Computed values

crystal  space group  system  method  remark  result
brownmillerite Sr2In2O5  Ima2  F on O's site, site 8c at 0.02 0.74 0.24, in the growth that favours it most  r²SCAN with HSE06 band edges  -  formation energy with Fermi level at valence band top (charge +1) -1.33 eV; formation energy with Fermi level at valence band top (charge 0) 0.95 eV
DyMoO₄Cl  C2/m  Pm_Dy, at the allowed chemical potentials that minimize its formation energy  r²SCAN with HSE06 band edges  -  formation energy with Fermi level at valence band top (charge 0) -0.02 eV
monoclinic HfO2  P21/c  interstitial Mn, in the growth that favours it most  r²SCAN with HSE06 band edges  further charges may be stable  formation energy with Fermi level at valence band top (charge -2) 14.30 eV; formation energy with Fermi level at valence band top (charge -3) 20.03 eV
monoclinic SiAs  C2/m  N on As's site, site 4i at 0.33 0 0.33, in the growth that favours it most  r²SCAN+rVV10 with HSE06 band edges  -  formation energy with Fermi level at valence band top (charge 0) 1.65 eV; formation energy with Fermi level at valence band top (charge -2) 5.51 eV
ordered Ga₀.₂₅Al₀.₇₅P  P4̄3m  P_Al, at the allowed chemical potentials that minimize its formation energy  r²SCAN with HSE06 band edges  -  formation energy with Fermi level at valence band top (charge +2) -0.76 eV; formation energy with Fermi level at valence band top (charge +1) 0.50 eV; formation energy with Fermi level at valence band top (charge 0) 2.09 eV; formation energy with Fermi level at valence band top (charge -1) 4.31 eV; formation energy with Fermi level at valence band top (charge -2) 6.97 eV
Zn₃InGaO₆  R3m  v_Ga, at the allowed chemical potentials that minimize its formation energy  r²SCAN with HSE06 band edges  -  formation energy with Fermi level at valence band top (charge +1) 4.89 eV; formation energy with Fermi level at valence band top (charge -1) 6.94 eV; formation energy with Fermi level at valence band top (charge -2) 7.31 eV; formation energy with Fermi level at valence band top (charge -3) 9.04 eV
Ba4Zr3TiO12  I4mm  Zr vacancy, site 2a at 0 0 0.25, in the growth that favours it most  r²SCAN with HSE06 band edges  By its imaginary polar vibration the perfect crystal would distort at 0 K, and these numbers are for the undistorted form  formation energy with Fermi level at valence band top (charge +3) 2.22 eV; formation energy with Fermi level at valence band top (charge +1) 4.38 eV; formation energy with Fermi level at valence band top (charge 0) 5.42 eV; formation energy with Fermi level at valence band top (charge -1) 7.05 eV; formation energy with Fermi level at valence band top (charge -2) 8.88 eV
Sr₄Cu₂O₇  P2₁/c  N_O, lattice site 2a (0 0 0), host decomposition products as atomic reservoirs  r²SCAN with HSE06 band edges  -  formation energy with Fermi level at valence band top (charge +2) 2.35 eV; formation energy with Fermi level at valence band top (charge +1) 3.19 eV; formation energy with Fermi level at valence band top (charge 0) 4.43 eV; formation energy with Fermi level at valence band top (charge -1) 6.72 eV
MoTe₂ (molybdenum ditelluride)  P6̄m2  O_Te, 2g (0, 0, 0.4), in the defect's most favourable growth limit  r²SCAN+rVV10 with HSE06 band edges  -  formation energy with Fermi level at valence band top (charge 0) 1.05 eV; formation energy with Fermi level at valence band top (charge -1) 2.40 eV
La₃AgO₆  P2/m  Laᵢ, in equilibrium with the host's decomposition products  r²SCAN with HSE06 band edges  further charges may be stable  formation energy with Fermi level at valence band top (charge +3) -2.17 eV; formation energy with Fermi level at valence band top (charge +2) -0.97 eV; formation energy with Fermi level at valence band top (charge +1) 0.74 eV
LaGeBO5  P31  O vacancy, site 3a at 0.01 0.06 0.11, in the growth that favours it most  r²SCAN with HSE06 band edges  further charges may be stable  formation energy with Fermi level at valence band top (charge +2) -4.61 eV; formation energy with Fermi level at valence band top (charge +1) 0.13 eV; formation energy with Fermi level at valence band top (charge 0) 3.63 eV
titanite-type CaAlTaO₅  -  F_O, at (0, 0.07, 0.25), Wyckoff 4e, for the growth condition that minimizes the defect's E_f  r²SCAN with HSE06 band edges  further charges may be stable  formation energy with Fermi level at valence band top (charge +1) -3.56 eV; formation energy with Fermi level at valence band top (charge 0) 1.16 eV; formation energy with Fermi level at valence band top (charge -1) 7.17 eV
MgZn₂O₃  Imm2  Mg_Zn, at the allowed chemical potentials that minimize its formation energy  r²SCAN with HSE06 band edges  -  formation energy with Fermi level at valence band top (charge 0) 0.17 eV
La₂MgNiO₆  R3̄  Al_Mg, at the allowed chemical potentials that minimize its formation energy  r²SCAN with HSE06 band edges  further charges may be stable  formation energy with Fermi level at valence band top (charge +1) -1.14 eV; formation energy with Fermi level at valence band top (charge 0) 0.94 eV
Cd₃BeTe₄  I4̄2m  Al_Be, at the allowed chemical potentials that minimize its formation energy  r²SCAN+rVV10 with HSE06 band edges  -  formation energy with Fermi level at valence band top (charge +1) -1.04 eV; formation energy with Fermi level at valence band top (charge 0) 1.01 eV; formation energy with Fermi level at valence band top (charge -1) 3.29 eV
Bi2O2(SO4)  C2/c  Bi vacancy, in the growth that favours it most  r²SCAN with HSE06 band edges  -  formation energy with Fermi level at valence band top (charge +2) 2.32 eV; formation energy with Fermi level at valence band top (charge +1) 3.11 eV; formation energy with Fermi level at valence band top (charge 0) 4.56 eV; formation energy with Fermi level at valence band top (charge -1) 5.91 eV; formation energy with Fermi level at valence band top (charge -3) 7.13 eV
Sc₄In₂O₉  P3̄c1  Inᵢ, at the allowed chemical potentials that minimize its formation energy  r²SCAN with HSE06 band edges  further charges may be stable  formation energy with Fermi level at valence band top (charge +3) -5.44 eV; formation energy with Fermi level at valence band top (charge +1) 2.33 eV
MgGeTe2  R-3m  interstitial H, in the growth that favours it most  r²SCAN+rVV10 with HSE06 band edges  -  formation energy with Fermi level at valence band top (charge +1) 1.53 eV; formation energy with Fermi level at valence band top (charge -1) 2.14 eV
orthorhombic La₂TiO₅  -  Tiᵢ, at the allowed chemical potentials that minimize its formation energy  r²SCAN with HSE06 band edges  further charges may be stable  formation energy with Fermi level at valence band top (charge +4) -11.89 eV; formation energy with Fermi level at valence band top (charge +3) -8.89 eV; formation energy with Fermi level at valence band top (charge +2) -5.66 eV; formation energy with Fermi level at valence band top (charge +1) -1.68 eV
scheelite scandium vanadate  -  Hᵢ, at the allowed chemical potentials that minimize its formation energy  r²SCAN with HSE06 band edges  -  formation energy with Fermi level at valence band top (charge +1) -1.74 eV; formation energy with Fermi level at valence band top (charge 0) 1.05 eV
GeSb₂Te₄ (GST124)  R3m  Teᵢ, at the allowed chemical potentials that minimize its formation energy  r²SCAN+rVV10 with HSE06 band edges  further charges may be stable  formation energy with Fermi level at valence band top (charge +2) 1.79 eV; formation energy with Fermi level at valence band top (charge +1) 1.70 eV; formation energy with Fermi level at valence band top (charge 0) 1.61 eV; formation energy with Fermi level at valence band top (charge -2) 1.68 eV
Sr₂GeO₄ (strontium orthogermanate)  Pna2₁  La_Sr, 4a site (0.13, 0.73, 0.77), most favorable growth conditions for the defect  r²SCAN with HSE06 band edges  -  formation energy with Fermi level at valence band top (charge +1) -3.38 eV; formation energy with Fermi level at valence band top (charge -1) 5.75 eV
wurtzite AlN  P63mc  Ag on Al's site, in the growth that favours it most  r²SCAN with HSE06 band edges  -  formation energy with Fermi level at valence band top (charge 0) 6.14 eV; formation energy with Fermi level at valence band top (charge -1) 8.11 eV; formation energy with Fermi level at valence band top (charge -2) 10.88 eV
AuAlSe₂  Ibam  Alᵢ, at the allowed chemical potentials that minimize its formation energy  r²SCAN+rVV10 with HSE06 band edges  -  formation energy with Fermi level at valence band top (charge +3) 3.70 eV; formation energy with Fermi level at valence band top (charge +2) 3.57 eV; formation energy with Fermi level at valence band top (charge +1) 3.84 eV; formation energy with Fermi level at valence band top (charge 0) 4.41 eV